PBEsol gives YRh3P (space group I4mm) a V/N of 16.0 Å³ per atom.